First-principles data

| Formula | Space group | Method | Remark | Result |
|---|---|---|---|---|
| amorphous (ZrO₂)₀.₇₉₅(Y₂O₃)₀.₁₃₉(Nb₂O₅)₀.₀₆₆ | - | r2SCAN+rVV10 | a learned potential made the glass | volumetric mass density 5.410 g/cm^3; elastic modulus 125.070 GPa; average cation coordination 6.539; average nearest-neighbor bond length 2.162 angstrom; formation energy -3.617 eV atom⁻¹ |
| Mg₂Sn₂AsP₃ | C2 | r2SCAN+rVV10 | - | ρ_calc 3.71 g/cm^3; ΔE vs. competing phases 2 meV per atom; atomization energy per atom 3.44 eV atom⁻¹ |
| amorphous (Nb₂O₅)₀.₃₀₇(TiO₂)₀.₅₇₁(La₂O₃)₀.₁₂₁ | - | r2SCAN+rVV10 | a learned potential made the glass | volumetric mass density 4.735 g/cm^3; elastic modulus 92.480 GPa; average cation coordination 5.933; average nearest-neighbor bond length 2.079 angstrom; formation energy -3.199 eV atom⁻¹ |
| Er5Ru19P12 | P-62m | r²SCAN | - | ρ_calc 9.86 g/cm^3; ΔE vs. competing phases -37 meV per atom; density of states at the Fermi level 0.41 per eV per atom |
| α-zirconium diantimonide | - | r2SCAN+rVV10 | - | ρ_calc 7.57 g/cm^3; atomization energy per atom 4.52 eV atom⁻¹; density of states at the Fermi level 0.174 per eV per atom |
| Sr3CrN3 | P63/m | r²SCAN | - | ρ_calc 4.33 g/cm^3; ΔE vs. competing phases -44 meV per atom; atomization energy per atom 4.30 eV atom⁻¹; density of states at the Fermi level 0.12 per eV per atom |
| Ti₂SiO₅ | I4₁/amd | r²SCAN | - | ρ_calc 3.64 g/cm^3; ΔE vs. competing phases 18 meV per atom; atomization energy per atom 6.62 eV atom⁻¹ |
| LaZrO2 | P2/c | r²SCAN | - | ρ_calc 6.08 g/cm^3; ΔE vs. competing phases 111 meV per atom; atomization energy per atom 6.76 eV atom⁻¹; density of states at the Fermi level 0.23 per eV per atom |
| Cu2MgGeTe4 | I-4 | r2SCAN+rVV10 | - | ρ_calc 5.44 g/cm^3; ΔE vs. competing phases 43 meV per atom; atomization energy per atom 3.32 eV atom⁻¹ |
| amorphous (In₂O₃)₀.₆₀₇(Al₂O₃)₀.₁₇₉(SiO₂)₀.₁₀₇(SnO₂)₀.₁₀₇ | - | r2SCAN+rVV10 | a learned potential made the glass | density d 5.98 g/cm^3 |
| amorphous (HfO₂)₀.₆₁₁(Al₂O₃)₀.₁₉₈(ZrO₂)₀.₁₉₂ | - | r2SCAN+rVV10 | a learned potential made the glass | volumetric mass density 7.146 g/cm^3; elastic modulus 155.258 GPa; average cation coordination 5.840; average nearest-neighbor bond length 2.037 angstrom; formation energy -3.559 eV atom⁻¹ |
| Ti₂TaPt₅ | Ibam | r²SCAN | - | ρ_calc 16.54 g/cm^3; ΔE vs. competing phases 28 meV per atom; atomization energy per atom 6.63 eV atom⁻¹; density of states at the Fermi level 0.44 per eV per atom |
| Th₂SnN₂ | I4/mmm | r²SCAN | - | ρ_calc 8.62 g/cm^3; ΔE vs. competing phases 7 meV per atom; atomization energy per atom 6.49 eV atom⁻¹; density of states at the Fermi level 0.50 per eV per atom |
| Sr₁₆Ni₁₃H₄₈ | Fm-3m | PBEsol | - | ρ_calc 4.75 g/cm^3; ΔE vs. competing phases 1 meV per atom; density of states at the Fermi level 0.20 per eV per atom |
| amorphous Ag₁₉Ge₄₃Te₃₈ (at.%) | - | r2SCAN+rVV10 | a learned potential made the glass | density d 6.20 g/cm^3 |
| amorphous Ti₇₀Ca₂₄W₆ (at.%) | - | r²SCAN | a learned potential made the glass; the alloy has partly unmixed | density d 3.95 g/cm^3 |
| Mn₃Co₆Ge₂P | P-3m1 | r²SCAN | - | ρ_calc 8.53 g/cm^3; ΔE vs. competing phases 40 meV per atom; atomization energy per atom 4.40 eV atom⁻¹; density of states at the Fermi level 0.25 per eV per atom |
| amorphous HfO₂-ZrO₂ (molar ratio 78:22) | - | r2SCAN+rVV10 | a learned potential made the glass | volumetric mass density 8.625 g/cm^3; elastic modulus 154.245 GPa; average cation coordination 6.570; average nearest-neighbor bond length 2.119 angstrom; formation energy -3.715 eV atom⁻¹ |
| Zr₄NbTe₄ | I4/m | r²SCAN | - | ρ_calc 7.17 g/cm^3; ΔE vs. competing phases -1 meV per atom; atomization energy per atom 5.17 eV atom⁻¹; density of states at the Fermi level 0.46 per eV per atom |
| copper(I) vanadate (Cu₃VO₄) | I-42m | r2SCAN+U | - | ρ_calc 5.52 g/cm^3 |
| Cs₂NaCaH₅ | I4mm | r2SCAN+rVV10 | - | ρ_calc 2.79 g/cm^3; ΔE vs. competing phases 84 meV per atom; atomization energy per atom 2.20 eV atom⁻¹ |
| LiCuZnAl | F-43m | r²SCAN | - | ρ_calc 5.23 g/cm^3; atomization energy per atom 2.85 eV atom⁻¹; density of states at the Fermi level 0.187 per eV per atom |
| CrTe₅ | Cmmm | PBEsol | - | ρ_calc 6.591 g/cm^3; average nearest-neighbour interatomic distance 2.874 angstrom; lattice parameter a 4.058 angstrom; unit cell dimension b 14.37 angstrom; lattice constant c 5.962 angstrom; mean Cr-site bond distance (CN = 6) 2.827 angstrom |
| NiAlTaO₆ | P4₂nm | r2SCAN+U | - | ρ_calc 6.86 g/cm^3; ΔE vs. competing phases 137 meV per atom |